- actinium iron plutonium oxide (AcFePuO₆) (space group P312): r2SCAN+U number of electrons in occupied 3d states per Fe atom 5.6, band center ε_3d − E_VBM of occupied Fe states -6.08 eV, number of electrons in occupied 6d states per Ac atom 0.9, band center ε_6d − E_VBM of occupied Ac states -3.23 eV, number of electrons in occupied 5f states per Ac atom 0.4, band center ε_5f − E_VBM of occupied Ac states -2.57 eV
- LaCo₂Zn intermetallic (space group Pmma): r2SCAN meta-GGA number of electrons in occupied 5d states per La atom 2.7, barycentre of the filled part of the La 5d band referenced to the Fermi energy -2.19 eV, number of electrons in occupied 4f states per La atom 0.2, barycentre of the filled part of the La 4f band referenced to the Fermi energy -1.57 eV, number of electrons in occupied 3d states per Co atom 7.8, barycentre of the filled part of the Co 3d band referenced to the Fermi energy -2.72 eV
- Ca6 Na1 O18 Si4 Ti1 (space group P1̄): r2SCAN meta-GGA number of electrons in occupied 3d states per Ti atom 1.9, band center ε_3d − E_VBM of occupied Ti states -2.76 eV, number of electrons in occupied 3p states per Si atom 0.9, band center ε_3p − E_VBM of occupied Si states -3.74 eV, number of electrons in occupied 2p states per O atom 5.1, band center ε_2p − E_VBM of occupied O states -2.25 eV
- Cs3Sr2PaSe6 (space group C2/m): r2SCAN+rVV10 number of electrons in occupied 5p states per Cs atom 6.0, band center ε_5p − E_VBM of occupied Cs states -7.88 eV, number of electrons in occupied 6d states per Pa atom 2.8, number of electrons in occupied 5f states per Pa atom 1.7, band center ε_5f − E_VBM of occupied Pa states -0.57 eV, number of electrons in occupied 4p states per Se atom 5.0
- Rb3Ag2PdCl9 (space group P-3m1): r2SCAN+rVV10 number of electrons in occupied 3p states per Cl atom 5.5, barycentre of the filled part of the Cl 3p band referenced to the Fermi energy -2.69 eV
- La3 N2 Se1 (space group P3̄m1): r2SCAN meta-GGA number of electrons in occupied 5d states per La atom 1.6, barycentre of the filled part of the La 5d band referenced to the Fermi energy -2.76 eV, number of electrons in occupied 4f states per La atom 0.2, barycentre of the filled part of the La 4f band referenced to the Fermi energy -2.61 eV, number of electrons in occupied 2p states per N atom 4.0, barycentre of the filled part of the N 2p band referenced to the Fermi energy -2.71 eV
- Mg₃Rh₂IrIn₃ intermetallic (space group P6̄2m): r2SCAN meta-GGA number of electrons in occupied 4d states per Rh atom 8.6, barycentre of the filled part of the Rh 4d band referenced to the Fermi energy -2.14 eV, number of electrons in occupied 5d states per Ir atom 8.6, barycentre of the filled part of the Ir 5d band referenced to the Fermi energy -2.27 eV, number of electrons in occupied 5s states per In atom 1.2, barycentre of the filled part of the In 5s band referenced to the Fermi energy -6.16 eV
- La₆CoNi₂ intermetallic (space group P2₁/c): r2SCAN meta-GGA number of electrons in occupied 3d states per Ni atom 8.8, barycentre of the filled part of the Ni 3d band referenced to the Fermi energy -1.96 eV